Computed values

Ca2Rh3Li [R-3m, rhombohedral] / HSE / conventional cell volume (hexagonal axes, Z = 3): 324.3 Å³
Ca2RhNiGe2 [P-4m2, tetragonal] / r2SCAN+rVV10 / conventional cell volume (6 atoms): 116.3 Å³
CaLa3NiPd11 [Fmm2] / r²SCAN / conventional cell volume: 1148 Å³ / number of atoms in the cell: 64 / volume per atom: 17.93 Å³
In2Ga3Al3Sb8 [P3m1, trigonal] / PET-OMat-S (machine-learned potential) / conventional cell volume: 507.6 Å³ / number of atoms in the cell: 16
La7Nb3W4O30 [P-1, triclinic] / r²SCAN / conventional cell volume: 581.2 Å³ / number of formula units Z: 1 / volume per atom: 13.21 Å³
Y2HfN3 [C2/m] / r²SCAN / conventional cell volume: 321.8 Å³ / number of formula units Z: 4
Ta2N [P-3m1] / r²SCAN / conventional cell volume (Z = 1): 40.05 Å³
Sc2SSe2 [Immm, orthorhombic] / MACE-MPA-0 (machine-learned potential) / conventional cell volume (10 atoms): 234.5 Å³
ZrMn6GaSn5 [P-6m2] / r²SCAN / conventional cell volume (13 atoms): 235.9 Å³
ZrAuCuSn [F-43m, cubic] / HSE / conventional cell volume: 295.0 Å³ / number of formula units Z: 4
Ti3FeS6 [R-3, rhombohedral] / MACE-MPA-0 (machine-learned potential) / conventional cell volume (hexagonal axes, Z = 3): 497.2 Å³ / volume per atom: 16.57 Å³
ScCsTe2O8 [P-3m1, trigonal] / MACE-MPA-0 (machine-learned potential) / conventional cell volume (Z = 1): 265.1 Å³
T-Mg3Mn2Al18 / r²SCAN / conventional cell volume (Z = 8): 2983 Å³ / volume per atom: 16.21 Å³
Hg4ZnTe5 [R3m, rhombohedral] / r2SCAN+rVV10 / conventional cell volume (hexagonal axes): 1001 Å³ / number of atoms in the cell: 30
In5N4As [Imm2] / SG4 / conventional cell volume: 347.9 Å³ / number of formula units Z: 2
ilmenite cadmium metatitanate / MACE-MPA-0 (machine-learned potential) / conventional cell volume (hexagonal axes, Z = 6): 367.4 Å³ / volume per atom: 12.25 Å³